Computed values

Zr<sub>4</sub>C<sub>2</sub>SbSe (P-6m2); r2SCAN meta-GGA; principal component of the electric field gradient at the selenium site: 7.06 ×10²¹ V/m²; (V<sub>xx</sub> − V<sub>yy</sub>)/V<sub>zz</sub> at the Se site: 0.00
HfZrRhCu (Amm2); r2SCAN meta-GGA; avg. Bader vol. (Hf): 14.6 Å³; avg. Bader vol. (Zr): 14.7 Å³; avg. Bader vol. (Rh): 22.7 Å³; avg. Bader vol. (Cu): 18.4 Å³
CuC<sub>4</sub>ONH<sub>7</sub>Cl (C2/m); r2SCAN+rVV10; modulus of rigidity: 4.2 GPa; Young's modulus (Y): 11.4 GPa; Poisson's ratio: 0.37; crystallographic density D<sub>x</sub>: 2.03 g/cm3; modulus of hydrostatic compression: 13.9 GPa; Ranganathan–Ostoja-Starzewski anisotropy index: 8.0
HfTi<sub>2</sub>Pd<sub>4</sub>As<sub>4</sub> (Pm); r2SCAN meta-GGA; plasma frequency: 1.05 eV; rms electron group velocity at E<sub>F</sub>: 2.14 ×10⁵ m/s; product of resistivity and mean free path: 103 ×10⁻¹⁶ Ω m²; minimum unscreened plasma frequency: 0.85 eV; maximum plasma frequency: 1.24 eV; best-axis ρλ: 80.9 ×10⁻¹⁶ Ω m²
La<sub>3</sub>Ru<sub>2</sub>Ge<sub>4</sub> (C2/m); r2SCAN meta-GGA; interband part of Im ε(ω) at a photon energy of 0.5 eV: 50; interband part of Im ε(ω) at a photon energy of 0.75 eV: 40; interband part of Im ε(ω) at a photon energy of 1 eV: 31; interband part of Im ε(ω) at a photon energy of 1.25 eV: 22; interband part of Im ε(ω) at a photon energy of 1.5 eV: 21; interband part of Im ε(ω) at a photon energy of 2 eV: 15
Sr<sub>3</sub>CrTi<sub>2</sub>O<sub>9</sub> (C2/m); r2SCAN+U; B/G ratio: 1.55; longitudinal speed of sound: 8.15 km s⁻¹; transverse wave speed c<sub>T</sub>: 4.80 km s⁻¹; mean sound velocity v<sub>m</sub>: 5.32 km s⁻¹; Debye characteristic temperature: 698 K; minimum lattice thermal conductivity κ<sub>min</sub>: 1.9 W/(m·K)
Sr<sub>2</sub>CaPt<sub>4</sub>Ga<sub>3</sub> (P-4m2); r2SCAN meta-GGA; interband part of Im ε(ω) at a photon energy of 0.5 eV: 71; interband part of Im ε(ω) at a photon energy of 0.75 eV: 50; interband part of Im ε(ω) at a photon energy of 1 eV: 24; interband part of Im ε(ω) at a photon energy of 1.25 eV: 22; interband part of Im ε(ω) at a photon energy of 1.5 eV: 19; interband part of Im ε(ω) at a photon energy of 2 eV: 8.9
Y<sub>2</sub>Sc<sub>4</sub>S<sub>9</sub> (P-3c1); r2SCAN meta-GGA; avg. Bader vol. (Y): 14.6 Å³; avg. Bader vol. (Sc): 10.3 Å³; avg. Bader vol. (S): 29.7 Å³
HgCd<sub>3</sub>S<sub>4</sub> (P-43m); r2SCAN meta-GGA (remark: signs depend on the cell's orientation); second-order NLO tensor element d<sub>14</sub>: 27.7 pm/V
Fm-3m KBr(100) on I-42d AgGaTe2(101); r2SCAN+rVV10 with HSE06 band edges; barrier height for holes going from KBr to AgGaTe<sub>2</sub>: -1.98 eV; barrier height for electrons going from AgGaTe<sub>2</sub> to KBr: 2.48 eV
GeSi<sub>2</sub>S<sub>6</sub> (C2/c); r2SCAN meta-GGA; Si–S nearest-neighbor distance: 2.12 Å; Ge–S nearest-neighbor distance: 2.22 Å
Fe7Pd (Pmmm); EAM (force field); Voigt–Reuss–Hill shear modulus: 75.38 GPa; Hill-averaged Young's modulus: 197.6 GPa; Hill-averaged Poisson ratio: 0.311; longitudinal sound speed in the polycrystalline material: 5.657 km s⁻¹; polycrystalline shear wave velocity: 2.965 km s⁻¹; Debye temperature derived from elastic moduli: 430.8 K
dysprosium orthoaluminate perovskite; r2SCAN meta-GGA; Fröhlich coupling constant α for electrons: 3.59; electron polaron stabilization energy: 292 meV; e⁻ polaron eff. mass: 4.2 m_e; Fröhlich α (holes): 3.97; E<sub>bind</sub> of the hole polaron: 326 meV; hole-polaron mass m<sub>pol</sub>: 7.2 m_e
VWPd<sub>6</sub> (P-6m2); r2SCAN meta-GGA; n(V 3d) per atom summed over filled states: 3.7; E<sub>F</sub>-referenced center of mass of the occupied V 3d partial DOS: -2.02 eV; n(W 5d) per atom summed over filled states: 4.7; E<sub>F</sub>-referenced center of mass of the occupied W 5d partial DOS: -3.25 eV; n(Pd 4d) per atom summed over filled states: 9.2; E<sub>F</sub>-referenced center of mass of the occupied Pd 4d partial DOS: -3.55 eV
C6H14N8O4 (P21/c); r2SCAN with spin–orbit coupling; VB spin splitting: 0.00 meV; spin-splitting coefficient α<sub>VB</sub>: 0.00 eV Å; magnitude of the conduction-band spin splitting: 0.00 meV; coefficient α of the linear-in-k spin splitting in the conduction band: 0.00 eV Å
weissbergite (thallium antimony disulfide) (P-1), lattice parameters and atomic positions from r2SCAN+rVV10; PBEsol-1/2; calculated band gap: 2.29 eV; vs experimental value: band gap 1.42 eV (thermal gap, conductivity vs temperature)
GaTe (gallium monotelluride) (R-3m), at a temperature of 300 K; r2SCAN+rVV10; phonon thermal conductivity in the a direction inside one 100 nm grain: 7.1 W/(m·K); single-grain lattice thermal conductivity κ<sub>l</sub> (b axis, 100 nm grain): 7.1 W/(m·K); single-grain lattice thermal conductivity κ<sub>l</sub> (c axis, 100 nm grain): 0.68 W/(m·K)
Ti<sub>10</sub>CrBi<sub>4</sub>Sb (I422); r2SCAN meta-GGA; magnetization M: 0.00 μB/atom
F-43m YNiSb(110) on P-3m1 TiS2(0001); r2SCAN+rVV10 with HSE06 band edges; barrier height for holes going from YNiSb to TiS<sub>2</sub>: 0.18 eV; barrier height for electrons going from TiS<sub>2</sub> to YNiSb: -0.04 eV
OsCl<sub>3</sub> (osmium(III) chloride) (P6<sub>3</sub>/mcm); r2SCAN+D3; formation energy per atom: -0.56 eV atom⁻¹; vs experimental value: OsCl3 (phase not stated): formation enthalpy -45.5 kcal/mol (298 K)
SrSn2Br6·5H2O (C2/c); r2SCAN+rVV10; B/G ratio: 2.14; longitudinal speed of sound: 2.85 km s⁻¹; transverse wave speed c<sub>T</sub>: 1.53 km s⁻¹; mean sound velocity v<sub>m</sub>: 1.70 km s⁻¹; Debye characteristic temperature: 200 K; minimum lattice thermal conductivity κ<sub>min</sub>: 0.51 W/(m·K)
CaLaPTe (R3m); r2SCAN+rVV10; conduction-band density-of-states effective mass: 1.1 m_e; effective density of states at the conduction band edge at 300 K: 2.9e+19 cm^-3; gap to the next-higher conduction band: 1.72 eV; hole effective mass m<sub>h</sub>*: 0.58 m_e; hole DOS mass m<sub>dh</sub>: 0.87 m_e; effective density of states for holes at T = 300 K: 2e+19 cm^-3
ThRu4P12 (Im-3), holes; r2SCAN with spin–orbit coupling (remark: The undoped crystal's own electrons and holes change the coefficient by 10 μV/K or more up to 10¹⁸ per cm³ at 300 K, up to 10¹⁹ at 600 K and up to 10²⁰ at 900 K, and the second set's often at heavier doping and lower temperature too. Those values hang on the gap, and on giving electrons and holes the same relaxation time. r2SCAN usually makes a gap too narrow. HSE06 gives these bands a gap of 0.37 eV); Seebeck coefficient S at T = 900 K and doping concentration 1e+18 cm⁻³: 62 μV K⁻¹; Seebeck coefficient S at T = 900 K and doping concentration 1e+19 cm⁻³: 75 μV K⁻¹; Seebeck coefficient S at T = 900 K and doping concentration 1e+20 cm⁻³: 100 μV K⁻¹
BaAlSi<sub>4</sub>O<sub>3</sub>N<sub>5</sub> (Cmc2<sub>1</sub>); r2SCAN meta-GGA; electronic dielectric constant: 3.46; lattice contribution to the permittivity ε<sub>latt</sub>: 9.79; index of refraction: 1.86; linear birefringence: 0.087; electronic zero-frequency reflectivity R(0): 0.090; electronic part of the polarisability (α<sub>el</sub>): 19.4 Å³ per formula unit
LiBa4AuC2O10 (I-42m); r2SCAN0; calculated band gap: 5.16 eV
EuFeTeO<sub>6</sub> (P-31c); r2SCAN+U; average on-site IFC (Eu): 150 N/m; average on-site IFC (Fe): 264 N/m; average on-site IFC (Te): 693 N/m; average on-site IFC (O): 208 N/m
Ba<sub>3</sub>LaAg<sub>4</sub> (Pm); r2SCAN meta-GGA; mean atomic volume: 33.9 Å³/atom
Zr9Al4O3 (P63/mmc); r2SCAN meta-GGA; ε′(633 nm): 5.9; optical dielectric constant (imaginary part, 633 nm): 22
Cd4SSe2Te (P-4m2); PET-MAD-S 1.6 (machine-learned potential); single-crystal elastic constant C44: 22.88 GPa; Hill-averaged Poisson ratio: 0.346; longitudinal sound speed in the polycrystalline material: 3.566 km s⁻¹; polycrystalline shear wave velocity: 1.728 km s⁻¹; Debye temperature derived from elastic moduli: 187.4 K
AgGa<sub>5</sub>Te<sub>8</sub> (C2), hole transport; HSE06 with spin–orbit coupling; Seebeck coefficient S at T = 900 K and doping concentration 1e+18 cm⁻³: 17 μV K⁻¹; Seebeck coefficient S at T = 900 K and doping concentration 1e+19 cm⁻³: 399 μV K⁻¹; Seebeck coefficient S at T = 900 K and doping concentration 1e+20 cm⁻³: 240 μV K⁻¹; Seebeck coefficient S at T = 900 K and doping concentration 1e+21 cm⁻³: 78 μV K⁻¹
HfTi<sub>3</sub>O<sub>8</sub> (P-1); r2SCAN meta-GGA; Ti–O nearest-neighbor distance: 1.84 Å; Hf–O nearest-neighbor distance: 2.02 Å
NaCu6Se4 (R-3m); r2SCAN meta-GGA; interband part of Im ε(ω) at a photon energy of 0.5 eV: 16; interband part of Im ε(ω) at a photon energy of 0.75 eV: 6.2; interband part of Im ε(ω) at a photon energy of 1 eV: 2.7; interband part of Im ε(ω) at a photon energy of 1.25 eV: 3.4; interband part of Im ε(ω) at a photon energy of 1.5 eV: 3.6; interband part of Im ε(ω) at a photon energy of 2 eV: 3.9